formula	space group	case	theory	result
Ti₃CdC	Pm-3m	-	DFT-PBEsol	enthalpy of formation -0.51 eV/atom
ordered Ge₀.₅Si₀.₅C	P-4m2	ε_biax = -1% in the (100) plane	GFN1-xTB (tight binding)	theoretical Eg (direct) 3.084 eV
LuMnSb	R3m	-	DFT-r2SCAN	average volume per atom 22.6 A^3/atom
β-cristobalite SiO2	I-42d	+2.25% biaxial strain in the (001) plane	PBE+D3(BJ)	E(ε) − E(0) 1.869 meV/atom; direction-averaged in-plane stress σip (positive for tension) 0.969 GPa